First-principles data

We ran r2SCAN on Ca4Cu3Si [Pmm2] and found that its mean atoms-in-molecules (AIM) charge on Ca is 1.31 e, its mean atoms-in-molecules (AIM) charge on Cu is -1.26 e and its mean atoms-in-molecules (AIM) charge on Si is -1.47 e.
We ran r2SCAN on LaPdPtIn2 [P4/nmm] and found that its mean atoms-in-molecules (AIM) charge on La is 1.66 e, its mean atoms-in-molecules (AIM) charge on Pd is -0.83 e, its mean atoms-in-molecules (AIM) charge on Pt is -1.54 e and its mean atoms-in-molecules (AIM) charge on In is 0.35 e.
When KAgLa2Br8 [P2/m] is calculated with r2SCAN+rVV10, the mean atoms-in-molecules (AIM) charge on K is 0.84 e, the mean atoms-in-molecules (AIM) charge on Ag is 0.57 e, the mean atoms-in-molecules (AIM) charge on La is 2.02 e and the mean atoms-in-molecules (AIM) charge on Br is -0.68 e.
We ran r2SCAN on monoclinic AmO$_4$Rb$_3$ [P2/c] and found that its mean atoms-in-molecules (AIM) charge on Rb is 0.83 e, its mean atoms-in-molecules (AIM) charge on Am is 2.35 e and its mean atoms-in-molecules (AIM) charge on O is -1.21 e.
When C8H12Cl3N5Os [C2/c] is calculated with r2SCAN+rVV10, the mean atoms-in-molecules (AIM) charge on Os is 1.87 e, the mean atoms-in-molecules (AIM) charge on C is 0.23 e, the mean atoms-in-molecules (AIM) charge on N is -0.77 e, the mean atoms-in-molecules (AIM) charge on H is 0.16 e and the mean atoms-in-molecules (AIM) charge on Cl is -0.58 e.
We ran r2SCAN on orthorhombic InCm$_2$SbO$_7$ [Imma] and found that its mean atoms-in-molecules (AIM) charge on In is 1.99 e, its average Bader charge of Cm is 2.16 e, its mean atoms-in-molecules (AIM) charge on Sb is 3.06 e and its mean atoms-in-molecules (AIM) charge on O is -1.34 e.
We ran r2SCAN on triclinic F$_6$HKTi [P1] and found that its mean atoms-in-molecules (AIM) charge on K is 0.93 e, its mean atoms-in-molecules (AIM) charge on Ti is 2.52 e, its mean atoms-in-molecules (AIM) charge on H is 0.75 e and its mean atoms-in-molecules (AIM) charge on F is -0.70 e.
We ran r2SCAN+U on tavorite-type FFeNaO$_4$S and found that its mean atoms-in-molecules (AIM) charge on Na is 0.91 e, its mean atoms-in-molecules (AIM) charge on Fe is 1.59 e, its mean atoms-in-molecules (AIM) charge on S is 4.07 e, its mean atoms-in-molecules (AIM) charge on O is -1.44 e and its mean atoms-in-molecules (AIM) charge on F is -0.80 e.